{"compound": "ScTe5", "space_group": "Cmcm, #63", "method": "r²SCAN+rVV10, harmonic", "ω_upper/ω_lower of the lowest phonon gap (r2SCAN, 1 if none)": 1.15, "r2SCAN ZPE [meV per atom]": 20.1, "r2SCAN phonon entropy S_ph(298 K) [J/(mol K)]": 271.8}
{"compound": "MnSi15N32", "space_group": "R-3, #148", "system": "element: Mn", "method": "a learned potential, harmonic, on a structure that the potential relaxed and DFT didn't", "upper-to-lower edge frequency ratio of the lowest phonon band gap (machine-learning potential, 1 if no gap)": 1.12, "zero-point energy from a machine-learned potential [meV per atom]": 124.7, "MLIP vibrational entropy S_vib at 298 K [J/(mol K)]": 283, "Mn phonon band center (MLIP) [cm⁻¹]": 372, "√⟨u²⟩ per Cartesian direction for Mn at T = 298 K (machine-learned force field) [angstrom]": 0.040}
{"compound": "Ba5LaO6", "space_group": "C2/m, #12", "method": "r2SCAN meta-GGA", "heat capacity at 50 K and constant volume [J/(mol K)]": 90, "heat capacity at 100 K and constant volume [J/(mol K)]": 185, "heat capacity at 200 K and constant volume [J/(mol K)]": 258, "heat capacity at 298 K and constant volume [J/(mol K)]": 280, "heat capacity at 600 K and constant volume [J/(mol K)]": 294, "heat capacity at 1000 K and constant volume [J/(mol K)]": 298}
{"compound": "MoNi3P2", "space_group": "Pmc21, #26", "method": "r2SCAN meta-GGA", "hull distance [meV per atom]": 0.0, "cohesive energy per atom [eV per atom]": 4.95, "total density of states (TDOS) at E_F [per eV per atom]": 0.40, "band value of the electronic specific heat coefficient [mJ/(mol K²)]": 5.58, "mass density [g/cm3]": 7.99}